First-principles data

When Ni2AlSe2 in I4/mmm, tetragonal is calculated with PBE, the unit cell volume (10 atoms) is 177.0 Å³.
We ran OFR2 on α-Pt2Si and found that its unit cell volume is 92.04 Å³ and its number of formula units Z is 2.
We ran PBE+D3(BJ) on CaH2 in Fm-3m, cubic and found that its unit cell volume (12 atoms) is 153.6 Å³.
We ran MACE-MPA-0 (machine-learned potential) on FeH3 in Pm-3m, cubic and found that its volume of the conventional unit cell (4 atoms) is 18.07 Å³ and its volume per atom is 4.518 Å³.
When PbCoBr4 in Cmcm, orthorhombic is calculated with r2SCAN+U+rVV10, the cell volume is 778.3 Å³ and the number of formula units Z is 4.
When Rb2Ti3O7 in R-3m is calculated with PBEsol, the unit cell volume (hexagonal axes) is 604.1 Å³ and the number of formula units Z is 3.
We ran HSE06 on KGaPo2 in I4/mcm, tetragonal and found that its volume of the conventional unit cell (Z = 4) is 563.6 Å³.
When CsPb2CeCl8 in P2/m, monoclinic is calculated with r2SCAN+U, the unit cell volume is 421.1 Å³ and the number of atoms in the cell is 12.
When LiCu3 in Pm-3m, cubic is calculated with r2SCAN, the unit cell volume (Z = 1) is 46.10 Å³ and the volume per atom is 11.52 Å³.
When MnFe8Co3Pd4 in P4mm, tetragonal is calculated with HSE06 (remark: doubtful), the unit cell volume is 214.5 Å³ and the number of formula units Z is 1.
When Cs4AuCuAs2 in C2/m, monoclinic is calculated with AM05, the cell volume is 568.1 Å³ and the number of formula units Z is 2.
When SbAlN2 in R-3m is calculated with PBEsol, the unit cell volume (hexagonal axes) is 139.0 Å³ and the number of atoms in the cell is 12.